First-principles data

Compound  Space group  Case  Method  Result  experiment
LiAg  I41/amd  -  r²SCAN  crystal density 5.80 g/cm³; energy relative to competing phases 17 meV atom⁻¹; cohesive energy Ec 2.38 eV atom⁻¹; DOS(EF) 0.32 per eV per atom  LiAg (CsCl type, Pm-3m): density 5.99 g/cm³
Y3Ga5TiO14  P321  CB electrons  HSE06 with spin–orbit coupling  Seebeck coefficient at 900 K and a carrier concentration of 1e+18 cm⁻³ -738 μV/K; Seebeck coefficient at 900 K and a carrier concentration of 1e+19 cm⁻³ -540 μV/K; Seebeck coefficient at 900 K and a carrier concentration of 1e+20 cm⁻³ -341 μV/K; Seebeck coefficient at 900 K and a carrier concentration of 1e+21 cm⁻³ -140 μV/K  -